Calculated properties

compound  space group  case  functional  remark  result
tantalum oxide Ta<sub>2</sub>O<sub>5</sub>  Cm, No. 8  self-trapped hole  r2SCAN meta-GGA  -  polaron self-trapping energy 0.72 eV; trap level above the valence band edge 1.91 eV; lattice deformation energy 1.19 eV
Ti2FePtSb2  I-42d  self-trapped hole  r2SCAN meta-GGA  no self-trapped carrier was found  polaron self-trapping energy 0.00 eV
Y(CN<sub>2</sub>)F  P2<sub>1</sub>/m, No. 11  self-trapped electron  r2SCAN meta-GGA  no self-trapped carrier was found  polaron self-trapping energy 0.00 eV
MgGa2SiAs4  I-42m  self-trapped electron  r2SCAN meta-GGA  no self-trapped carrier was found  polaron self-trapping energy 0.00 eV
yttrium tin fluoride YSnF<sub>7</sub>  P2<sub>1</sub>/c, No. 14  self-trapped hole  r2SCAN meta-GGA  -  polaron self-trapping energy 1.95 eV; trap level above the valence band edge 4.32 eV; lattice deformation energy 2.37 eV
CuAu-ordered CuAlS<sub>2</sub>  -  self-trapped electron  r2SCAN meta-GGA  no self-trapped carrier was found  polaron self-trapping energy 0.00 eV
Ge(SeO3)2  Pa-3  self-trapped electron  r2SCAN meta-GGA  -  polaron self-trapping energy 0.10 eV; level position below the CBM 2.32 eV; lattice deformation energy 2.22 eV
CdPtGeO<sub>5</sub>  C2/c, No. 15  self-trapped hole  r2SCAN meta-GGA  no self-trapped carrier was found  polaron self-trapping energy 0.00 eV
yttrium magnesium indium sulfide YMgInS<sub>4</sub>  Imma, No. 74  self-trapped electron  r2SCAN meta-GGA  no self-trapped carrier was found  polaron self-trapping energy 0.00 eV